Calculated properties

crystal, space group, theory, result
BeMg5N2Sb2, P4/mmm, r2SCAN meta-GGA, volume of the unit cell (10 atoms) 156.4 Å³
B32 InNa, -, DFT-LDA, volume of the unit cell 369.1 Å³; number of formula units Z 8; volume per atom 23.07 Å³